First-principles data

| compound | space group | theory | remark | result |
|---|---|---|---|---|
| CsSbSe3 | P21 | r2SCAN+rVV10 | - | total magnetization per formula unit 0.00 μB |
| AlBeAu | F-43m | r²SCAN | - | magnetic moment per formula unit 0.00 μB |
| TiMo | P4/nmm | r²SCAN | - | magnetic moment 0.7 μB/formula unit |
| CrMoO4 | Cmmm | PBE | not the ground state | total spin moment 3.21 μB/formula unit |
| Ni2Tl2O7 | Imma | r2SCAN+U | - | total spin moment 0.00 μB/formula unit |
| Ca6Eu | R-3 | LDA (VWN) | another spin order may be lower | net moment 7.47 μB/formula unit |
| Ni4Si3As | Pm | r²SCAN | - | magnetic moment 0.00 μB per formula unit |
| Bi2FeY6 | P-62m | r²SCAN | - | net magnetic moment 0.5 μB/formula unit |